Calculated properties

* ordered Ga0.5Al0.5Sb (P-4m2): PBE+D3 mh* (harmonic average over directions) 0.085 m_0
* NiZr2 (I4/mcm), at a pressure of 3 GPa: PBEsol resistivity ρ at 300 K 61.6 μΩ cm